First-principles data

DFT (r2SCAN) run on HfZrTiNb [P4mm] finished: shortest Ti–Nb bond length = 2.71 angstrom, shortest Hf–Nb bond length = 2.97 angstrom, shortest Zr–Ti bond length = 3.01 angstrom